Simulation summary

Q: What does r2SCAN with HSE06 band edges give for substitutional Li on the Ca site (Li_Ca) in calcium indate (Fd-3m) (remark: further charges may be stable)?
A: The unpaired electrons (charge 0) is 1 and the unpaired electrons (charge -1) is 0.00.

Q: What does r2SCAN with HSE06 band edges give for interstitial N in Hf3O3N2 (Cmcm) (remark: further charges may be stable)?
A: The unpaired electrons (charge +3) is 0.00, the unpaired electrons (charge +1) is 2, the unpaired electrons (charge 0) is 1, the unpaired electrons (charge -1) is 0.00 and the unpaired electrons (charge -3) is 0.00.

Q: What does r2SCAN with HSE06 band edges give for substitutional Eu on the Sn site (Eu_Sn) in Be2SnSiAs4 (I-4)?
A: The unpaired electrons (charge +1) is 6, the unpaired electrons (charge -1) is 6 and the unpaired electrons (charge -2) is 7.

Task: estimate the r2SCAN+rVV10 with HSE06 band edges result for a missing Rb atom (v_Rb) in RbTi2Br9 (P2/c) (remark: further charges may be stable).
Answer: unpaired electrons (charge 0) 1 and unpaired electrons (charge -1) 0.00